Calculated properties

Compound; Space group; Theory; Remark; Magnetic moment [μB/formula unit]
Fe4Ir2PtNi; C2/m; DFT (PBEsol); another spin order may be lower; 11.50
Hg2CdTe3; R3m; r²SCAN+rVV10; -; 0.00
Cr3BeP2; Pmc2_1; DFT (r2SCAN); -; 0.00
HfTaNi; Amm2; DFT (PBE); -; 0.00
FeCo2; C2/m; DFT (PBEsol); -; 5.69
Y2Co4SiGeAs2; Amm2; DFT (PBEsol); another spin order may be lower; 2.07
MgMo2CN2; P6_3/mmc; DFT (PBEsol); -; 0.00
MoN; P63/mmc; DFT (r2SCAN); -; 0.00
MnSe (manganese selenide); Cmcm; DFT-LDA; not the ground state; 4.58
MgZrSb; P4/nmm; DFT (r2SCAN); -; 0.00
Na2TeI6; C2/m; r²SCAN+rVV10; -; 0.00
LiFeO2 (lithium iron(III) oxide); C2/m; DFT (r2SCAN); -; 0.00